Compound & Space group & System & Method & 50% quantile of the κ$_{L}$-weighted phonon frequency distribution [1/cm] & 90% quantile of the κ$_{L}$-weighted phonon frequency distribution [1/cm] \\
\hline
NiAu$_{2}$F$_{8}$ & P2$_{1}$/c & absolute temperature 300 K & r2SCAN+U & 34 & 117 \\